DFT results

When Li2VO3(OH) (space group Pmn21) is calculated with r²SCAN, the unit cell volume (Z = 2) is 172.6 Å³ and the volume per atom is 10.79 Å³.

When cubic ordered Ge0.875Sn0.125 (space group P-43m) is calculated with DFT-LDA, the unit cell volume (8 atoms) is 185.5 Å³.

We ran r2SCAN+rVV10 on monoclinic K2AcPuSe4 (space group P2/m) and found that its unit cell volume is 256.3 Å³, its number of formula units Z is 1 and its volume per atom is 32.04 Å³.

When tetragonal ordered Sn0.75Ge0.25Se (space group I4/mmm) is calculated with r²SCAN, the unit cell volume (32 atoms) is 832.1 Å³.

When ordered Hf0.5Zr0.5O2 (space group R-3m) is calculated with r2SCAN+rVV10, the unit cell volume (hexagonal axes, 18 atoms) is 193.6 Å³.

When cubic Ba7Mo4Tc4O24 (space group P-43m) is calculated with r²SCAN, the unit cell volume is 516.0 Å³ and the number of formula units Z is 1.

We ran DFT-LDA on Cd2TeSe (space group P-4m2) and found that its unit cell volume is 118.8 Å³, its number of formula units Z is 1 and its volume per atom is 29.69 Å³.

When orthorhombic BaPdSi3 (space group Fmm2) is calculated with BLYP, the unit cell volume is 435.3 Å³, the number of formula units Z is 4 and the volume per atom is 21.77 Å³.

We ran DFT-LDA on PdNiSi2 (space group P21/m) and found that its unit cell volume (8 atoms) is 103.8 Å³.

We ran r²SCAN on CaZrO3 (space group R-3c) and found that its unit cell volume (hexagonal axes, Z = 6) is 394.8 Å³.

We ran GGA-PBEsol on orthorhombic NbWV2O8 (space group Cmm2) and found that its unit cell volume (Z = 2) is 253.3 Å³.

When orthorhombic CoFe (space group Cmme) is calculated with MEAM (force field), the unit cell volume (8 atoms) is 91.09 Å³ and the volume per atom is 11.39 Å³.